Simulation summary

Within PBEsol, Sr₄PbS₅ (space group I4/mmm, no. 139) is found to have a lowest ω_opt(Γ) (< 0 if imaginary) of 39.11 cm⁻¹, an average ε∞ of 6.599 and a polarization-averaged long-wavelength refractive index of 2.569.
Within PET-MAD-S 1.6 (machine-learned potential), ottemannite (Sn₂S₃) (space group Pnma, no. 62) (+0.5% strain applied along the [010] axis) is found to have a lowest ω_opt(Γ) (< 0 if imaginary) of 29.35 cm⁻¹.
Ag₂WTe₄ (space group I-42m, no. 121) was studied in rev-vdW-DF2, where its lowest ω_opt(Γ) (< 0 if imaginary) equals 35.69 cm⁻¹.
LaFe2SiP (space group I4mm) was studied in HSE06, where its lowest ω_opt(Γ) (< 0 if imaginary) equals 148.5 cm⁻¹.
3R-MoS₂ was studied in LDA, where its lowest ω_opt(Γ) (< 0 if imaginary) equals 291.4 cm⁻¹.
NaAlAsH (space group P6₃mc, no. 186) (in the NaAlPH lattice) was studied in PET-OMat-S (machine-learned potential), where its lowest ω_opt(Γ) (< 0 if imaginary) equals 60.01 cm⁻¹.
Ge2BiSbS5 (space group R3m) was studied in rVV10, where its lowest ω_opt(Γ) (< 0 if imaginary) equals 29.23 cm⁻¹.
Within BLYP+D3(BJ), BeCd₃S₄ (space group P-43m, no. 215) is found to have a lowest ω_opt(Γ) (< 0 if imaginary) of 50.97 cm⁻¹, an average ε∞ of 5.977, a polarization-averaged long-wavelength refractive index of 2.445 and a birefringence Δn (ne − no) of 0.000.
Within HSE06, In₂GaAlP₄ (space group P3m1, no. 156) (P = 2 GPa) is found to have a lowest ω_opt(Γ) (< 0 if imaginary) of 48.69 cm⁻¹.
CsErS₂ (space group R-3m, no. 166) was studied in PBEsol, where its lowest ω_opt(Γ) (< 0 if imaginary) equals 56.48 cm⁻¹.
NaCl-type InP (uniaxially strained by -2.25% along [111], zero transverse strain) was studied in r2SCAN, where its lowest ω_opt(Γ) (< 0 if imaginary) equals 169.6 cm⁻¹.
K₂HfH₆ (space group P-62m, no. 189) was studied in PET-MAD-S 1.6 (machine-learned potential), where its lowest ω_opt(Γ) (< 0 if imaginary) equals 90.12 cm⁻¹.